DFT results

CsTl2LaF6 in R3 by r²SCAN → abs(CQ) for La 22.6 MHz, highest pure quadrupole resonance frequency of lanthanum 4.85 MHz
CaInF5 in Immm by r²SCAN → abs(CQ) for In 78.1 MHz, highest pure quadrupole resonance frequency of indium 12.9 MHz
MnGe2F6 in C2/c by r2SCAN+U → abs(CQ) for Ge 92.7 MHz, highest pure quadrupole resonance frequency of germanium 15.1 MHz
LaMoFe11 in Imm2 by r²SCAN → abs(CQ) for Mo 3.97 MHz, highest pure quadrupole resonance frequency of molybdenum 1.10 MHz
Rb2Cu2MnCl6 in C2/m by r2SCAN+U+rVV10 → abs(CQ) for Cu 63.6 MHz, highest pure quadrupole resonance frequency of copper 31.8 MHz, Vzz at the Mn nucleus 1.49 ×10²¹ V/m², EFG asymmetry (Mn) 0.28, abs(CQ) for Mn 11.9 MHz, highest pure quadrupole resonance frequency of manganese 3.50 MHz
K2NaPbF6 in P2_1/c by r²SCAN → abs(CQ) for Na 0.387 MHz, highest pure quadrupole resonance frequency of sodium 0.195 MHz, Vzz at the Pb nucleus 2.41 ×10²¹ V/m², EFG asymmetry (Pb) 0.69
Hf2MnAu in P4/mmm by r²SCAN → abs(CQ) for Mn 9.31 MHz, highest pure quadrupole resonance frequency of manganese 2.79 MHz
Sr2MnRh4Ge3 in P-4m2 by r²SCAN → abs(CQ) for Mn 16.3 MHz, highest pure quadrupole resonance frequency of manganese 4.88 MHz
Ta4GaGe in P4/mcc by r²SCAN → abs(CQ) for Ga 30.3 MHz, highest pure quadrupole resonance frequency of gallium 15.1 MHz, Vzz at the Ge nucleus 12.2 ×10²¹ V/m², EFG asymmetry (Ge) 0.00, abs(CQ) for Ge 57.9 MHz, highest pure quadrupole resonance frequency of germanium 9.66 MHz
Ca3ZnIn in Cmcm by r²SCAN → abs(CQ) for In 38.2 MHz, highest pure quadrupole resonance frequency of indium 6.36 MHz
Rb4RhSbBr12 in P4/mmm by r2SCAN+rVV10 → abs(CQ) for Sb 0.783 MHz, highest pure quadrupole resonance frequency of antimony 0.235 MHz
ordered K0.5Na0.5S in P-62m by r2SCAN+rVV10 → abs(CQ) for Na 0.370 MHz, highest pure quadrupole resonance frequency of sodium 0.205 MHz